Simulation summary

r2SCAN+U+rVV10 shifted to the HSE06 gap run on cesium silver manganese bromide Cs3AgMn2Br8 (P-3m1, trigonal) finished: long-wavelength refractive index = 1.78, high-frequency relative permittivity = 3.16, index of refraction at 589 nm = 1.82, long-wavelength Δn = 0.039, 589 nm birefringence = 0.041, Abbe number = 28
r2SCAN run on Os3Ir intermetallic (P63/mmc, hexagonal) finished: shear modulus G = 253 GPa, Young's modulus of elasticity = 631 GPa
r2SCAN+rVV10 run on potassium lanthanum protactinium sulfide K3La3PaS8 (R-3m, rhombohedral) finished: unsigned on-site spin magnetic moment (Pa, w/ SOC) = 0.81 Bohr magnetons, total spin moment (SOC included) = 0.93 μB per formula unit
r2SCAN with HSE06 band edges run on orthorhombic BiTaO4, missing oxygen atom, crystallographic site 8e at (0.14, 0.7, 0.01), synthesis conditions most favoring the defect (remark: further charges may be stable) finished: defect formation energy ΔH_D,q (q = +2, E_F = E_V) = -4.00 eV, defect formation energy ΔH_D,q (q = +1, E_F = E_V) = -0.10 eV, defect formation energy ΔH_D,q (q = 0, E_F = E_V) = 3.37 eV, defect formation energy ΔH_D,q (q = -1, E_F = E_V) = 6.89 eV, defect formation energy ΔH_D,q (q = -2, E_F = E_V) = 10.07 eV
r2SCAN+rVV10 run on cubic CoSi(100)/L12 ScRh3(100) interface finished: interface separation energy = 4.31 J/m², smallest cross-interface atomic separation = 2.22 Å, contact potential = -0.372 eV
r2SCAN run on Fe5Ge2B (I4/mcm) (remark: the magnetic order is undecided) finished: max. atomic moment = 2.40 Bohr magnetons, magnetisation μ_0M = 1.43 T, modulus of the electron spin polarization P(E_F) = 47 %, energy change from FM to the most stable non-FM ordering = 0.0 meV per magnetic atom
r2SCAN with HSE06 band edges run on BeCN2 (I-4m2, tetragonal), copper substituting for beryllium finished: unpaired electron number in the q = +1 state = 2, unpaired electron number in the q = 0 state = 1, unpaired electron number in the q = -1 state = 0.00
r2SCAN run on copper indium titanium selenide CuInTiSe3 (Cmcm, orthorhombic) finished: incompressibility = 39 GPa
r2SCAN with HSE06 band edges run on triclinic La2W2O9, oxygen self-interstitial, under the most favorable growth conditions for the defect finished: defect formation energy ΔH_D,q (q = +3, E_F = E_V) = -1.22 eV, defect formation energy ΔH_D,q (q = +2, E_F = E_V) = -0.43 eV, defect formation energy ΔH_D,q (q = +1, E_F = E_V) = 0.73 eV, defect formation energy ΔH_D,q (q = 0, E_F = E_V) = 2.10 eV, defect formation energy ΔH_D,q (q = -1, E_F = E_V) = 4.75 eV
r2SCAN run on GeSiO4 (Cmmm, orthorhombic), [001], [100] shear strain component = +4.5% (remark: without LO-TO splitting) finished: highest Γ-point phonon frequency = 909 1/cm
r2SCAN+rVV10 run on Mo(110)/baddeleyite-type HfO2(−111) finished: metal–substrate distance = 1.54 Å
r2SCAN+rVV10 run on C12H16N6O10 (P-1) finished: K/G = 2.05, speed of sound (longitudinal) = 5.33 km s⁻¹, transverse sound velocity = 2.90 km s⁻¹, mean sound velocity v_m = 3.23 km s⁻¹, Debye temperature = 475 K, minimum lattice thermal conductivity = 1.5 W m-1 K-1
r2SCAN run on Ba2Ir4In3Ga (P-4m2) (remark: doubtful) finished: DOS within ~0.2 eV of E_F = 0.443 states/eV per atom
HSE06 run on amorphous O0.625Al0.25Si0.125, cobalt substituting for aluminum, mean across sites (remark: this method failed its lab check; a learned potential made the glass; HSE06 spreads holes too much in silica; only 3 of 6 sites gave a value) finished: U_eff (q = 0) = 2.43 eV
r2SCAN+U run on lanthanum molybdenum oxide La7Mo7O30 (R-3, rhombohedral) (remark: the magnetic order is undecided) finished: magnetic moment per atom = 0.07 μB/atom
r2SCAN+rVV10 run on Rb2Y2Se3S (P3m1, trigonal) finished: S 3p-band center vs. VBM (occupied states) = -1.90 eV